Calculated properties

Pnnm FeP2(001) on C2/c SnNb2O6(100) by r²SCAN+rVV10 with HSE06 band edges -> VBO (film relative to the substrate) 0.99 eV, CBO (film relative to the substrate) 0.13 eV
Pnma CaMnO3(100) on Fm-3m HfO2(110) by r²SCAN+rVV10 with HSE06 band edges -> VBO (film relative to the substrate) -0.29 eV, CBO (film relative to the substrate) -3.82 eV
monoclinic LaVO$_4$ (010)/InSe (0001) [P$\bar{6}$m2] by r²SCAN+rVV10 with HSE06 band edges -> VBO (film relative to the substrate) -2.38 eV, CBO (film relative to the substrate) 1.64 eV
I41/amd BaCu2O2(001) on I-42d ZnSnAs2(100) by r²SCAN+rVV10 with HSE06 band edges -> VBO (film relative to the substrate) -0.79 eV, CBO (film relative to the substrate) 1.15 eV